| crystal | symmetry | functional | MLIP-predicted CLTE at T = 300 K, averaged over the three axes [ppm/K] | mean Grüneisen constant at 300 K using a machine-learned force field | αa(300 K) from a machine-learned interatomic potential [ppm/K] | b-axis CTE at 300 K (ML potential) [ppm/K] | MLIP-predicted c-axis CTE at 300 K [ppm/K] |
|---|---|---|---|---|---|---|---|
| Dy2Ga2As | #166 | PET-OMat, quasi-harmonic to first order (on a structure that the potential relaxed and DFT didn't) | 12.4 | 1.46 | 7.2 | 7.2 | 22.6 |